First-principles data

molysite (FeCl3) (R-3) by optB88-vdW (remark: not the ground state) => unit cell volume (hexagonal axes, 24 atoms) 554.4 Å³
KBiS2 (P63/mmc) by r²SCAN+rVV10 => cell volume V (Z = 2) 214.9 Å³
Al2As2GaN (No. 44) by r2SCAN => conventional cell volume 217.7 Å³, number of formula units Z 2
α-Zr (P63/mmc) by ADP (force field) => unit cell volume (2 atoms) 46.30 Å³
CoGaGeO5 (No. 62) by r²SCAN+U => volume of the conventional unit cell (Z = 4) 353.6 Å³
BaSr5O6 (C2/m) by PBEsol => unit-cell volume 419.9 Å³, number of atoms in the cell 24
ZrNi2Al5 (I4/mmm) by EAM (force field) (remark: doubtful: it relaxed to a cell whose proportions differ from the given one's by over 8%) => volume of the conventional unit cell 255.3 Å³, number of atoms in the cell 16
Sc3MoN5 (P-1) by r2SCAN => volume of the conventional unit cell 889.2 Å³, number of atoms in the cell 72
NaBaPuCl6 (P-31c) by r²SCAN+U => unit cell volume 581.2 Å³, number of atoms in the cell 18
As5LaSi3 (No. 160) by r²SCAN+rVV10 => unit cell volume (hexagonal axes) 625.6 Å³, number of formula units Z 3, volume per atom 23.17 Å³
S3Sn2 (No. 148) by r²SCAN+rVV10 => volume of the unit cell (hexagonal axes) 749.6 Å³, number of formula units Z 6
Lu3Si2Zn4 (No. 189) by PBEsol => cell volume V (9 atoms) 155.2 Å³
ordered Mg0.25Zn0.75Po (No. 215) by PET-MAD-S 1.6+D3(BJ) (machine-learned potential) => volume of the unit cell (8 atoms) 258.1 Å³
BaCu2GaS4 (I-42m) by r2SCAN => unit cell volume (16 atoms) 338.4 Å³, volume per atom 21.15 Å³
C2PbTa (No. 156) by rev-vdW-DF2 => unit cell volume (16 atoms) 269.8 Å³
Al5Co2Ni2Ru (No. 99) by N12 => cell volume (Z = 1) 117.8 Å³
CN2Ru2Ti (No. 8) by PBEsol => cell volume V 122.9 Å³, number of formula units Z 2
Fe8Mo3Ti (No. 156) by PET-OMat-S (machine-learned potential) => unit-cell volume 147.1 Å³, number of formula units Z 1
Lu2HgF8 (C2/m) by PBEsol => cell volume (22 atoms) 269.7 Å³, volume per atom 12.26 Å³
LiORb (No. 62) by r2SCAN => unit cell volume (Z = 4) 202.4 Å³
Pb3Sn2S2Se3 (R3m) by HSE06 => unit cell volume (hexagonal axes, 30 atoms) 826.8 Å³
orthorhombic As2O5 by optB86b-vdW => cell volume (28 atoms) 346.9 Å³, volume per atom 12.39 Å³
Cs2SnCd2Te4 (C2/m) by r²SCAN+SOC => unit cell volume 700.8 Å³, number of atoms in the cell 18
Cd2HgMgS2Se2 (No. 6) by PBEsol => volume of the conventional unit cell 207.8 Å³, number of formula units Z 1